DFT results

ZrSnGe₂O₇ (C2) by r2SCAN meta-GGA → mean electronic permittivity 4.21